Computed values

When hexagonal Ir₃Re in P6₃/mmc, hexagonal is calculated with HSE06, the unit cell volume is 112.3 Å³ and the number of formula units Z is 2.
We ran rev-vdW-DF2 on trigonal Nd₂CF₂ in P-3m1, trigonal and found that its cell volume V is 83.90 Å³, its number of atoms in the cell is 5 and its volume per atom is 16.78 Å³.
When WZ aluminium arsenide is calculated with HSE06, the volume of the conventional unit cell (4 atoms) is 91.84 Å³ and the volume per atom is 22.96 Å³.
We ran PBEsol on rhombohedral Mo₄W₃ in R-3m, rhombohedral and found that its unit cell volume (hexagonal axes) is 333.6 Å³ and its number of formula units Z is 3.